First-principles data

Within r2SCAN+rVV10, Sn3PS4Cl3 [R3] is found to have a unit cell volume (hexagonal axes) of 977.8 Å³, a number of atoms in the cell of 33 and a volume per atom of 29.63 Å³.
In6NP5 [C222] was studied in GFN1-xTB (tight binding), where its unit cell volume equals 598.4 Å³ and its number of formula units Z equals 2.
Within LDA, GeSnSTe [P4/mmm] is found to have a unit cell volume of 100.4 Å³ and a number of atoms in the cell of 4.
Sc4Ga2N [I4/mmm] was studied in HSE06, where its unit cell volume (14 atoms) equals 262.0 Å³.
Within MACE-MPA-0 (machine-learned potential), Mg2SnSiO6 [R3] is found to have a unit cell volume (hexagonal axes, 30 atoms) of 302.7 Å³ and a volume per atom of 10.09 Å³.
AcPd2As2 [I4/mmm] was studied in r2SCAN, where its unit cell volume equals 205.4 Å³ and its number of atoms in the cell equals 10.
Within vdW-DF3-opt2, Li4Bi3 [Pmmm] is found to have a unit cell volume of 313.7 Å³ and a number of atoms in the cell of 14.
YPd3H [Pm-3m] was studied in r2SCAN+rVV10, where its unit cell volume (Z = 1) equals 70.00 Å³.
CaLa2TiO6 [P21/c] was studied in MACE-MPA-0 (machine-learned potential), where its unit cell volume equals 276.3 Å³ and its number of atoms in the cell equals 20.
TaNi2Mo8 [C2/m] was studied in EAM (force field), where its unit cell volume (22 atoms) equals 335.6 Å³.
IrNiCu5 [Cm] was studied in HISS, where its unit cell volume (Z = 2) equals 168.2 Å³ and its volume per atom equals 12.02 Å³.
Within PBE, CrSi2-type TaGe2 is found to have a unit cell volume of 148.9 Å³ and a number of formula units Z of 3.
RbLiCdO2 [P3m1] was studied in optB86b-vdW, where its unit cell volume equals 78.33 Å³ and its number of atoms in the cell equals 5.
Within PET-OMAD-S (machine-learned potential), CoV2Se4 [C2/m] is found to have a unit cell volume of 223.8 Å³ and a number of formula units Z of 2.
PbZn11Te8Se4 [P1] was studied in r2SCAN+rVV10, where its unit cell volume (Z = 1) equals 651.1 Å³ and its volume per atom equals 27.13 Å³.
Within r2SCAN, TlCrP2S7 [C2] is found to have a unit cell volume (22 atoms) of 523.4 Å³.
PbCdSn3Te5 [Cm] was studied in PBEsol, where its unit cell volume (20 atoms) equals 614.4 Å³.
Within r2SCAN+rVV10, SrAu4Zn [P-6m2] is found to have a unit cell volume of 123.0 Å³ and a number of formula units Z of 1.
Within PBE+D3(BJ), Bi2S2BrCl [Pmn21] is found to have a unit cell volume of 312.6 Å³, a number of atoms in the cell of 12 and a volume per atom of 26.05 Å³.
Within r2SCANh, delafossite-type CuTaN2 is found to have a unit cell volume (hexagonal axes) of 148.1 Å³, a number of atoms in the cell of 12 and a volume per atom of 12.34 Å³.
Within r2SCAN+D3(BJ)-ATM, V2In2N [R-3m] is found to have a unit cell volume (hexagonal axes, 15 atoms) of 233.1 Å³.
Within LDA, Y2ScIn3AlGaN8 [Cm] is found to have a unit cell volume of 372.8 Å³ and a number of formula units Z of 2.
Within PBE, AgCuSn2 [Pmma] is found to have a unit cell volume (8 atoms) of 176.8 Å³.
Within SevenNet-l3i5 (machine-learned potential), YAuF6 [R-3] (remark: doubtful: it relaxed to a cell whose proportions differ from the given one's by over 8%) is found to have a unit cell volume (hexagonal axes, Z = 3) of 386.6 Å³.
Within PET-OMAD-S (machine-learned potential), BaPt2Cu2Au [Cccm] is found to have a unit cell volume of 441.7 Å³ and a number of atoms in the cell of 24.
Within PBEsol, scheelite-type SrMoO4 is found to have a unit cell volume (24 atoms) of 345.9 Å³.
Within r2SCAN+rVV10, BaIn4Te7 [Pc] is found to have a unit cell volume of 902.9 Å³, a number of formula units Z of 2 and a volume per atom of 37.62 Å³.
Within r2SCAN, In3GaSbAs3 [Pmm2] is found to have a unit cell volume of 229.1 Å³ and a number of atoms in the cell of 8.
BiNbO4 [Pnna] was studied in r2SCAN, where its unit cell volume (Z = 4) equals 336.0 Å³ and its volume per atom equals 14.00 Å³.
TbOsGa3 [Pm-3m] was studied in r2SCAN, where its unit cell volume equals 261.6 Å³ and its number of formula units Z equals 3.
Within PBEsol, YNi2Ge2 [I4/mmm] is found to have a unit cell volume (10 atoms) of 156.1 Å³.
Within r2SCAN+U, CuCrO(PO4) [C2/c] is found to have a unit cell volume of 336.6 Å³ and a number of atoms in the cell of 32.